Computed values

DFT-r2SCAN gives trigonal MgInIO$_{6}$ (space group P$\bar{3}$1c) a field gradient Vzz (Mg) of 0.29 ×10²¹ V/m², a field gradient's asymmetry (Mg) of 0.00, a quadrupole coupling size (Mg) of 1.40 MHz, a highest NQR line (Mg) of 0.420 MHz, a field gradient Vzz (In) of 8.70 ×10²¹ V/m² and a field gradient's asymmetry (In) of 0.00. DFT-r2SCAN gives orthorhombic Sr$_{5}$Rh$_{2}$Ag$_{2}$ (space group Cmce) a field gradient Vzz (Rh) of 0.91 ×10²¹ V/m², a field gradient's asymmetry (Rh) of 0.25, a field gradient Vzz (Ag) of -2.55 ×10²¹ V/m² and a field gradient's asymmetry (Ag) of 0.06. r²SCAN+rVV10 predicts that tetragonal Ca$_{2}$AgSb (space group P4/mmm) has a field gradient Vzz (Ca) of 0.49 ×10²¹ V/m², a field gradient's asymmetry (Ca) of 0.88, a quadrupole coupling size (Ca) of 0.482 MHz, a highest NQR line (Ca) of 0.095 MHz, a field gradient Vzz (Ag) of -4.63 ×10²¹ V/m² and a field gradient's asymmetry (Ag) of 0.00. DFT-r2SCAN gives orthorhombic MgPt$_{3}$ (space group Cmmm) a field gradient Vzz (Mg) of 0.70 ×10²¹ V/m², a field gradient's asymmetry (Mg) of 0.44, a quadrupole coupling size (Mg) of 3.35 MHz and a highest NQR line (Mg) of 0.970 MHz. DFT-r2SCAN gives orthorhombic SrFe$_{2}$Si$_{2}$ (space group Fddd) a field gradient Vzz (Si) of 5.66 ×10²¹ V/m² and a field gradient's asymmetry (Si) of 0.58. DFT-r2SCAN gives tetragonal Fe$_{2}$Pt$_{3}$Au (space group P4/mmm) a field gradient Vzz (Fe) of 1.81 ×10²¹ V/m² and a field gradient's asymmetry (Fe) of 0.00. DFT-r2SCAN predicts that trigonal RaRuTeO$_{6}$ (space group P312) has a field gradient Vzz (Ra) of -27.3 ×10²¹ V/m², a field gradient's asymmetry (Ra) of 0.00, a field gradient Vzz (Ru) of -18.4 ×10²¹ V/m², a field gradient's asymmetry (Ru) of 0.00, a quadrupole coupling size (Ru) of 205 MHz and a highest NQR line (Ru) of 61.4 MHz. DFT-r2SCAN gives orthorhombic Sr$_{2}$NiCuGe$_{4}$ (space group Amm2) a field gradient Vzz (Ni) of 2.55 ×10²¹ V/m², a field gradient's asymmetry (Ni) of 0.38, a quadrupole coupling size (Ni) of 10.0 MHz, a highest NQR line (Ni) of 5.12 MHz, a field gradient Vzz (Cu) of 2.13 ×10²¹ V/m² and a field gradient's asymmetry (Cu) of 0.07. r²SCAN+U+rVV10 gives triclinic CuAsBrCl$_{6}$ (space group P1) a field gradient Vzz (Cu) of -11.5 ×10²¹ V/m², a field gradient's asymmetry (Cu) of 0.25, a quadrupole coupling size (Cu) of 60.9 MHz, a highest NQR line (Cu) of 30.8 MHz, a field gradient Vzz (As) of -16.2 ×10²¹ V/m² and a field gradient's asymmetry (As) of 0.62. DFT-r2SCAN gives rhombohedral CaBeAsH (space group R$\bar{3}$m) a field gradient Vzz (Be) of 0.023 ×10²¹ V/m², a field gradient's asymmetry (Be) of 0.00, a quadrupole coupling size (Be) of 0.030 MHz, a highest NQR line (Be) of 0.015 MHz, a field gradient Vzz (As) of -6.67 ×10²¹ V/m² and a field gradient's asymmetry (As) of 0.00. DFT-r2SCAN gives tetragonal Ti$_{5}$CrRh$_{4}$ (space group P4/mmm) a field gradient Vzz (Cr) of 3.88 ×10²¹ V/m², a field gradient's asymmetry (Cr) of 0.00, a quadrupole coupling size (Cr) of 14.1 MHz and a highest NQR line (Cr) of 7.04 MHz. DFT-r2SCAN predicts that VMnB4 (space group I-4m2) has a field gradient Vzz (V) of -1.14 ×10²¹ V/m², a field gradient's asymmetry (V) of 0.78, a quadrupole coupling size (V) of 1.44 MHz, a highest NQR line (V) of 0.288 MHz, a field gradient Vzz (Mn) of -2.44 ×10²¹ V/m² and a field gradient's asymmetry (Mn) of 0.27. DFT-r2SCAN predicts that Zr6NbIn5 (space group Cmmm) has a field gradient Vzz (Nb) of -5.64 ×10²¹ V/m², a field gradient's asymmetry (Nb) of 0.53, a quadrupole coupling size (Nb) of 43.7 MHz and a highest NQR line (Nb) of 7.11 MHz. DFT-r2SCAN gives orthorhombic GaAl$_{3}$N$_{4}$ (space group Pmn2$_{1}$) a field gradient Vzz (Ga) of 1.07 ×10²¹ V/m², a field gradient's asymmetry (Ga) of 0.06, a quadrupole coupling size (Ga) of 4.43 MHz and a highest NQR line (Ga) of 2.22 MHz. DFT-r2SCAN predicts that tetragonal Fe$_{2}$CoCuN (space group P4/mmm) has a field gradient Vzz (Fe) of -7.09 ×10²¹ V/m², a field gradient's asymmetry (Fe) of 0.76, a field gradient Vzz (Co) of -4.23 ×10²¹ V/m², a field gradient's asymmetry (Co) of 0.00, a quadrupole coupling size (Co) of 42.9 MHz and a highest NQR line (Co) of 9.20 MHz. DFT-r2SCAN predicts that trigonal Ca$_{3}$Au$_{4}$Zn$_{2}$Sn$_{2}$ (space group P$\bar{3}$m1) has a field gradient Vzz (Zn) of 7.86 ×10²¹ V/m², a field gradient's asymmetry (Zn) of 0.00, a quadrupole coupling size (Zn) of 23.2 MHz, a highest NQR line (Zn) of 6.96 MHz, a field gradient Vzz (Sn) of 13.8 ×10²¹ V/m² and a field gradient's asymmetry (Sn) of 0.00.